Simulation summary

r2SCAN meta-GGA run on tetragonal InGa2Sn in P4/mmm, #123 finished: shear modulus of elasticity = 7.4 GPa, elastic modulus = 21.2 GPa, Poisson's ratio = 0.43, crystallographic density Dx = 6.88 g cm⁻³, modulus of hydrostatic compression = 50.6 GPa, universal anisotropy index A^U = 2.9
r2SCAN meta-GGA run on tetragonal SrRhAlSi2 in I-4m2, #119 finished: shear modulus of elasticity = 62.6 GPa, elastic modulus = 156 GPa, Poisson's ratio = 0.24, crystallographic density Dx = 5.02 g cm⁻³, modulus of hydrostatic compression = 101 GPa, universal anisotropy index A^U = 0.15
r2SCAN meta-GGA run on Mn4Ni3Cu8Al in P4/mmm finished: shear modulus of elasticity = 63 GPa, elastic modulus = 165 GPa
r²SCAN+rVV10 run on Li3BiMg2O6 in C2/m finished: shear modulus of elasticity = 67 GPa, elastic modulus = 167 GPa
r2SCAN meta-GGA run on K2YTe3 in P2/m finished: shear modulus of elasticity = 12 GPa, elastic modulus = 30 GPa
r2SCAN meta-GGA run on monoclinic Y2FeSn2 in C2/m, #12 finished: shear modulus of elasticity = 42.3 GPa, elastic modulus = 107 GPa, Poisson's ratio = 0.26, crystallographic density Dx = 6.47 g cm⁻³, modulus of hydrostatic compression = 74.6 GPa, universal anisotropy index A^U = 0.11
r2SCAN meta-GGA run on tetragonal LaMgGa2Al in I-4m2, #119 finished: shear modulus of elasticity = 44.3 GPa, elastic modulus = 109 GPa, Poisson's ratio = 0.24, crystallographic density Dx = 5.12 g cm⁻³, modulus of hydrostatic compression = 68.8 GPa, universal anisotropy index A^U = 0.14
r2SCAN meta-GGA run on rhombohedral Ca2BiZrO6 in R3, #146 finished: shear modulus of elasticity = 59.6 GPa, elastic modulus = 155 GPa, Poisson's ratio = 0.30, crystallographic density Dx = 5.61 g cm⁻³, modulus of hydrostatic compression = 126 GPa, universal anisotropy index A^U = 0.17
r2SCAN meta-GGA run on hexagonal Hf3Zr3AlBi2 in P-62m, #189 finished: shear modulus of elasticity = 58.9 GPa, elastic modulus = 150 GPa, Poisson's ratio = 0.27, crystallographic density Dx = 10.2 g cm⁻³, modulus of hydrostatic compression = 107 GPa, universal anisotropy index A^U = 0.05
r2SCAN meta-GGA run on trigonal Ba6Ru3O12Cl2 in P-3m1, #164 finished: shear modulus of elasticity = 24.4 GPa, elastic modulus = 64.5 GPa, Poisson's ratio = 0.32, crystallographic density Dx = 5.21 g cm⁻³, modulus of hydrostatic compression = 59.9 GPa, universal anisotropy index A^U = 1.5
r2SCAN meta-GGA run on tetragonal HfRuPtGa in I-4m2, #119 finished: shear modulus of elasticity = 84.4 GPa, elastic modulus = 223 GPa, Poisson's ratio = 0.32, crystallographic density Dx = 14.4 g cm⁻³, modulus of hydrostatic compression = 211 GPa, universal anisotropy index A^U = 0.71
r2SCAN meta-GGA run on orthorhombic ScSn3 in Cmcm, #63 finished: shear modulus of elasticity = 36.6 GPa, elastic modulus = 92.4 GPa, Poisson's ratio = 0.26, crystallographic density Dx = 6.74 g cm⁻³, modulus of hydrostatic compression = 64.9 GPa, universal anisotropy index A^U = 0.30
r²SCAN+rVV10 run on orthorhombic Ba2SrAs4 in Fdd2, #43 finished: shear modulus of elasticity = 19.8 GPa, elastic modulus = 50.7 GPa, Poisson's ratio = 0.28, crystallographic density Dx = 5.01 g cm⁻³, modulus of hydrostatic compression = 38.2 GPa, universal anisotropy index A^U = 0.18
r2SCAN meta-GGA run on rhombohedral ZnAlSbTe in R3m, #160 finished: shear modulus of elasticity = 29 GPa, elastic modulus = 73 GPa
r²SCAN+rVV10 run on Sc4SbS2 in C2/m finished: shear modulus of elasticity = 40 GPa, elastic modulus = 101 GPa
r2SCAN meta-GGA run on cubic La17Al4Si9N33 in F-43m, #216 finished: shear modulus of elasticity = 66.6 GPa, elastic modulus = 173 GPa, Poisson's ratio = 0.30, crystallographic density Dx = 5.79 g cm⁻³, modulus of hydrostatic compression = 146 GPa, universal anisotropy index A^U = 0.00
r2SCAN meta-GGA run on orthorhombic KTlSe3 in Cmc21, #36 finished: shear modulus of elasticity = 8 GPa, elastic modulus = 21 GPa
r2SCAN meta-GGA run on beta1-Mg3In finished: shear modulus of elasticity = 19.8 GPa, elastic modulus = 51.8 GPa, Poisson's ratio = 0.31, crystallographic density Dx = 3.51 g cm⁻³, modulus of hydrostatic compression = 44.9 GPa, universal anisotropy index A^U = 0.06
r2SCAN meta-GGA run on AcNbO4 in I41/a finished: shear modulus of elasticity = 36.2 GPa, elastic modulus = 97.8 GPa, Poisson's ratio = 0.35, crystallographic density Dx = 6.94 g cm⁻³, modulus of hydrostatic compression = 109 GPa, universal anisotropy index A^U = 2.3
r2SCAN meta-GGA run on rhombohedral Li3Sc4Cu4BeGa3 in R3m, #160 finished: shear modulus of elasticity = 39.8 GPa, elastic modulus = 103 GPa
r2SCAN meta-GGA run on rhombohedral MnFe3Ge4 in R3, #146 finished: shear modulus of elasticity = 59 GPa, elastic modulus = 153 GPa
r2SCAN meta-GGA run on Ca3AsN in Pnma finished: shear modulus of elasticity = 50 GPa, elastic modulus = 119 GPa
r2SCAN meta-GGA run on rhombohedral Zr3TaN4 in R-3m, #166 finished: shear modulus of elasticity = 161 GPa, elastic modulus = 406 GPa, Poisson's ratio = 0.26, crystallographic density Dx = 9.10 g cm⁻³, modulus of hydrostatic compression = 283 GPa, universal anisotropy index A^U = 0.58
r²SCAN+rVV10 run on C3H5N2NaO4S in P21/c finished: shear modulus of elasticity = 12.6 GPa, elastic modulus = 32.3 GPa, Poisson's ratio = 0.28, crystallographic density Dx = 1.96 g cm⁻³, modulus of hydrostatic compression = 22.9 GPa, universal anisotropy index A^U = 2.1